First-principles data

Q: What does DFT (PBEsol) give for Cu3Si2 (C2/m)?
A: The longitudinal speed of sound in a polycrystal is 5.545 km/s, the transverse speed of sound in a polycrystal is 2.700 km/s and the elastic Debye temperature is 391.2 K.